Simulation summary

Crystal  Symmetry  Theory  Remark  Result
Ti3AlP4  Pm  r²SCAN+rVV10  -  ΔE vs. competing phases 81 meV/atom; cohesive energy of the solid 5.19 eV atom⁻¹; total density of states (TDOS) at EF 0.34 per eV per atom
YMg3N3  P63/mmc  r²SCAN  -  ΔE vs. competing phases 51 meV/atom
Ta4N5  I4/m  r²SCAN  with spin-orbit coupling  ΔE vs. competing phases 51 meV/atom
Re2N  P63/mmc  r²SCAN  with spin-orbit coupling  ΔE vs. competing phases 55 meV/atom
Ba5Sb4Te3  P-3m1  r²SCAN+rVV10  -  ΔE vs. competing phases 56 meV/atom; total density of states (TDOS) at EF 0.09 per eV per atom
Zn2ZrTiTe6  Pm  r²SCAN+rVV10  -  ΔE vs. competing phases 31 meV/atom; cohesive energy of the solid 3.68 eV atom⁻¹; total density of states (TDOS) at EF 0.17 per eV per atom
Ag2HfIrO5  P1  r²SCAN  -  ΔE vs. competing phases 50 meV/atom; total density of states (TDOS) at EF 0.15 per eV per atom
BaNi2TiO6  Cm  r²SCAN+U  -  ΔE vs. competing phases 37 meV/atom
Al3C  P21/m  r²SCAN  -  ΔE vs. competing phases 87 meV/atom; cohesive energy of the solid 4.64 eV atom⁻¹; total density of states (TDOS) at EF 0.24 per eV per atom
SmTaON2  Pmn21  r²SCAN  -  ΔE vs. competing phases 18 meV/atom
Ti2TaRe2Au2  I4/mmm  r²SCAN  -  ΔE vs. competing phases -15 meV/atom
Sc2Mn3Ru  P63/mmc  r²SCAN  -  ΔE vs. competing phases 6 meV/atom
Cs3Cu5O4  C2/m  r²SCAN+U  -  ΔE vs. competing phases 50 meV/atom
Cr12O17  C2  r²SCAN+U  -  ΔE vs. competing phases 59 meV/atom
Ti6Ge2N9  R-3m  r²SCAN  -  ΔE vs. competing phases 37 meV/atom; total density of states (TDOS) at EF 0.27 per eV per atom